Calculated properties

r²SCAN+U gives KGe2V3O9 (space group P6_3/mmc, No. 194) a net magnetisation per formula unit of 0.00 μ_B.
r²SCAN+U predicts that Ca3CuFe2O7 (space group Pmc2_1, No. 26) has a net magnetisation per formula unit of 0.00 μ_B.
r²SCAN+rVV10 gives LaAg3Sn2 (space group P6/mmm, No. 191) a net magnetisation per formula unit of 0.00 μ_B.
r²SCAN gives SrEuSi4 (space group I-4m2, No. 119) (remark: other calculations of this phase find no net moment) a net magnetisation per formula unit of 6.90 μ_B.